Simulation summary

Q: What does DFT-PBEsol give for B2 ScRh (Pm-3m) (remark: doubtful: differences from other cells or methods may come from unequal k-meshes, smearings or other settings)?
A: The mean linear expansion coefficient α at 300 K is 8.546 ppm/K, the Grüneisen γ(300 K) is 1.665, the Cp (300 K) is 47.24 J/(mol K) and the entropy at 298.15 K is 62.38 J/(mol K).

Task: estimate the DFT-r2SCAN result for Ti$_6$InAl (P-6m2).
Answer: distance to the convex hull 16 meV/atom, cohesion energy 4.49 eV atom⁻¹, density of states at the Fermi level 0.42 per eV per atom, band value of the electronic specific heat coefficient 8.00 mJ/(mol K²) and ρ$_{calc}$ 5.12 g/cm^3

Task: estimate the DFT-r2SCAN result for ScYN$_2$ (P2/m).
Answer: lowest zone-center optical phonon frequency (negative if imaginary) 130.1 cm-1, mean linear expansion coefficient α at 300 K 8.925 ppm/K, Grüneisen γ(300 K) 1.952, Cp (300 K) 81.20 J/(mol K) and entropy at 298.15 K 75.76 J/(mol K)

Task: estimate the DFT-r2SCAN result for ScCu$_4$ZnAl$_2$ (R-3m).
Answer: distance to the convex hull 90 meV/atom, cohesion energy 3.78 eV atom⁻¹, density of states at the Fermi level 0.44 per eV per atom, band value of the electronic specific heat coefficient 8.32 mJ/(mol K²) and ρ$_{calc}$ 6.22 g/cm^3